Calculated properties

DFT-r2SCAN gives La3Ga (space group P21/m) a plasma energy of 3.09 eV, a root-mean-square Fermi velocity of 3.51 ×10⁵ m/s, a product of resistivity and mean free path of 19.6 ×10⁻¹⁶ Ω m², an ω_p,min of 2.53 eV, a ħω_p (max) of 3.42 eV and a resistivity scaling figure of merit ρλ for the best axis of 16.1 ×10⁻¹⁶ Ω m².
DFT-r2SCAN gives Mg2AuGa3 (space group Pmm2) a plasma energy of 7.26 eV, a root-mean-square Fermi velocity of 11.8 ×10⁵ m/s, a product of resistivity and mean free path of 11.6 ×10⁻¹⁶ Ω m², an ω_p,min of 5.25 eV, a ħω_p (max) of 9.33 eV and a resistivity scaling figure of merit ρλ for the best axis of 7.69 ×10⁻¹⁶ Ω m².
DFT-r2SCAN predicts that Sc2Hf2BiSb (space group I4mm) has a plasma energy of 3.34 eV, a root-mean-square Fermi velocity of 3.27 ×10⁵ m/s, a product of resistivity and mean free path of 15.5 ×10⁻¹⁶ Ω m², an ω_p,min of 2.74 eV, a ħω_p (max) of 3.61 eV and a resistivity scaling figure of merit ρλ for the best axis of 13.6 ×10⁻¹⁶ Ω m².
DFT-r2SCAN predicts that Sc2NiB6 (space group Pbam) has a plasma energy of 2.74 eV, a root-mean-square Fermi velocity of 2.87 ×10⁵ m/s, a product of resistivity and mean free path of 20.1 ×10⁻¹⁶ Ω m², an ω_p,min of 2.00 eV, a ħω_p (max) of 3.68 eV and a resistivity scaling figure of merit ρλ for the best axis of 11.9 ×10⁻¹⁶ Ω m².
DFT-r2SCAN gives NiPt2Cu4 (space group P1) a plasma energy of 3.14 eV, a root-mean-square Fermi velocity of 2.83 ×10⁵ m/s, a product of resistivity and mean free path of 18.1 ×10⁻¹⁶ Ω m², an ω_p,min of 2.87 eV, a ħω_p (max) of 3.39 eV and a resistivity scaling figure of merit ρλ for the best axis of 15.0 ×10⁻¹⁶ Ω m².
DFT-r2SCAN predicts that Nb3AuN (space group Cmcm) has a plasma energy of 2.99 eV, a root-mean-square Fermi velocity of 2.92 ×10⁵ m/s, a product of resistivity and mean free path of 17.1 ×10⁻¹⁶ Ω m², an ω_p,min of 2.49 eV, a ħω_p (max) of 3.43 eV and a resistivity scaling figure of merit ρλ for the best axis of 14.0 ×10⁻¹⁶ Ω m².
DFT-r2SCAN predicts that YNiBi (space group P6_3mc) has a plasma energy of 1.05 eV, a root-mean-square Fermi velocity of 3.15 ×10⁵ m/s, a product of resistivity and mean free path of 210 ×10⁻¹⁶ Ω m², an ω_p,min of 0.75 eV, a ħω_p (max) of 1.16 eV and a resistivity scaling figure of merit ρλ for the best axis of 197 ×10⁻¹⁶ Ω m².
DFT-r2SCAN gives CrP (space group Pnma) a plasma energy of 0.98 eV, a root-mean-square Fermi velocity of 1.62 ×10⁵ m/s, a product of resistivity and mean free path of 98.8 ×10⁻¹⁶ Ω m², an ω_p,min of 0.88 eV, a ħω_p (max) of 1.14 eV and a resistivity scaling figure of merit ρλ for the best axis of 76.3 ×10⁻¹⁶ Ω m².
DFT-r2SCAN gives AuSb2Se (space group Pmmm) a plasma energy of 7.70 eV, a root-mean-square Fermi velocity of 11.7 ×10⁵ m/s, a product of resistivity and mean free path of 10.2 ×10⁻¹⁶ Ω m², an ω_p,min of 7.45 eV, a ħω_p (max) of 7.99 eV and a resistivity scaling figure of merit ρλ for the best axis of 9.77 ×10⁻¹⁶ Ω m².
DFT-r2SCAN gives YSc2Au4Zn (space group R-3m) a plasma energy of 3.54 eV, a root-mean-square Fermi velocity of 5.10 ×10⁵ m/s, a product of resistivity and mean free path of 21.5 ×10⁻¹⁶ Ω m², an ω_p,min of 3.34 eV, a ħω_p (max) of 3.91 eV and a resistivity scaling figure of merit ρλ for the best axis of 18.5 ×10⁻¹⁶ Ω m².
DFT-r2SCAN gives BaAuZn2Sn (space group I4mm) a plasma energy of 4.87 eV, a root-mean-square Fermi velocity of 7.71 ×10⁵ m/s, a product of resistivity and mean free path of 16.7 ×10⁻¹⁶ Ω m², an ω_p,min of 4.78 eV, a ħω_p (max) of 5.04 eV and a resistivity scaling figure of merit ρλ for the best axis of 15.8 ×10⁻¹⁶ Ω m².
DFT-r2SCAN gives Mg3Pd2Ga9 (space group Immm) a plasma energy of 5.01 eV, a root-mean-square Fermi velocity of 8.61 ×10⁵ m/s, a product of resistivity and mean free path of 17.4 ×10⁻¹⁶ Ω m², an ω_p,min of 4.51 eV, a ħω_p (max) of 5.62 eV and a resistivity scaling figure of merit ρλ for the best axis of 14.4 ×10⁻¹⁶ Ω m².